r²SCAN+rVV10 predicts that CsCaBiCl6 in P312 has a net magnetic moment of 0.00 μB/formula unit. LDA (VWN) gives KMnH3 in Pm-3m, no. 221 (remark: other calculations of this phase find no net moment) a net moment per formula unit of 3.83 μB. r2SCAN gives RbCoNiAl9 in P-6m2, no. 187 a magnetic moment of 0.00 μB/formula unit. r2SCAN gives Tb2MgS4 in Pca21 (remark: 4f moments left out) a magnetic moment per formula unit of 0.00 μB. r²SCAN+rVV10 predicts that Sc4Te5Se in C2/m, no. 12 has a magnetic moment of 0.00 μB/formula unit. r²SCAN+rVV10 predicts that Ag2MgSnSe4 in I-4, no. 82 has a total magnetic moment per formula unit of 0.00 μ_B. r²SCAN+rVV10 predicts that CdSbP in C2, no. 5 has a magnetic moment of 0.00 μB/formula unit. AM05 gives Ni6ZnPb in P-6m2, no. 187 (remark: another spin order may be lower) a total spin moment of 1.00 μB/formula unit. RPBE gives Ti3InO6 in R3, no. 146 (remark: another spin order may be lower) a total spin moment per formula unit of 3.00 μB. r²SCAN+U predicts that CsCe(CO3)2 in C2/c, no. 15 has a net moment of 1.0 μB/formula unit. r2SCAN predicts that Cr2CoGe in F-43m, no. 216 has a magnetic moment of 1.03 μB/formula unit. r2SCAN predicts that MgPd5Sb in P4/mmm, no. 123 has a total spin moment of 0.00 μB per formula unit. r2SCAN predicts that Re3H in P-3m1, no. 164 has a magnetic moment per formula unit of 0.00 μB. PBE predicts that URh3B2 in P6/mmm, no. 191 has a net magnetic moment of 2.24 μB/formula unit. r2SCAN predicts that YCuPb in P63mc, no. 186 has a total magnetic moment of 0.00 μB per formula unit. r²SCAN+rVV10 gives CuInSi2As4 in I-4, no. 82 a total spin moment per formula unit of 0.00 μB. r²SCAN+rVV10 gives Ta4PdS2 in I4/mmm, no. 139 a total spin moment of 0.00 μB/formula unit. r2SCAN predicts that SrHg2Ge2 in I4/mmm has a total magnetic moment of 0.00 μB per formula unit. WC gives LaRu2BiO6 in R32 (remark: another spin order may be lower) a magnetic moment of 1.99 μB per formula unit. r2SCAN gives CaAg4Ga2 in I4/mmm, no. 139 a magnetic moment of 0.00 μB per formula unit. HSEsol predicts that ThCr2Si2-type SmIr2Si2 (remark: other calculations of this phase find no net moment) has a total magnetic moment of 5.92 μB per formula unit. PBEsol predicts that rubidium thiocyanate in Pmc21, no. 26 has a net moment per formula unit of 0.00 μB. r2SCAN gives Zr3V2Ge3 in P63/mcm, no. 193 a magnetic moment of 0.00 μB/formula unit. r²SCAN+SOC predicts that CsErSe2 in R-3m (remark: other calculations of this phase find no net moment) has a total magnetic moment of 2.94 μB/formula unit.